DFT results

Within hybrid DFT (HSE06), Au substituting for Hg in HgRhF6 (R-3) (1 in 4) (remark: doubtful: it includes the strain energy of another functional's geometry) is found to have a substitution energy E$_{sub}$ of 3.01 eV.
A Sr substitutional on Ba (Sr$_\text{Ba}$) in tetragonal Ag$_2$AsBaBi (P4/nmm, #129) (substitution level 1/8) was studied in TM (remark: doubtful: it includes the strain energy of another functional's geometry), where its substitution energy E$_{sub}$ equals 0.38 eV.